Computed values

MgGa3 in Pmm2, #25
functional: DFT-r2SCAN
colour CIELAB (L*): 95
colour CIELAB (a*): 1
colour CIELAB (b*): -1
colour CIELAB (C*): 1

Sc3Rh2Ag in P4/mmm, #123
functional: DFT-r2SCAN
colour CIELAB (L*): 71
colour CIELAB (a*): 8
colour CIELAB (b*): 14
colour CIELAB (C*): 17

BaIr4Ga6 in P-6m2, #187
functional: DFT-r2SCAN
colour CIELAB (L*): 82
colour CIELAB (a*): 0.00
colour CIELAB (b*): 5
colour CIELAB (C*): 5

FeRhCu2 in I-4m2
functional: DFT-r2SCAN
colour CIELAB (L*): 81
colour CIELAB (a*): 2
colour CIELAB (b*): -4
colour CIELAB (C*): 4

BaNiSb2 in Fmm2, #42
functional: r²SCAN+rVV10
colour CIELAB (L*): 73
colour CIELAB (a*): 4
colour CIELAB (b*): 6
colour CIELAB (C*): 8

Sr3Mg7Ga4 in C2/m, #12
functional: DFT-r2SCAN
colour CIELAB (L*): 81
colour CIELAB (a*): 0.00
colour CIELAB (b*): -2
colour CIELAB (C*): 2

Tc8N in P-3m1, #164
functional: DFT-r2SCAN
colour CIELAB (L*): 82
colour CIELAB (a*): 1
colour CIELAB (b*): -4
colour CIELAB (C*): 4

CuAl in P21/m
functional: DFT-r2SCAN
colour CIELAB (L*): 84
colour CIELAB (a*): 0.00
colour CIELAB (b*): -3
colour CIELAB (C*): 3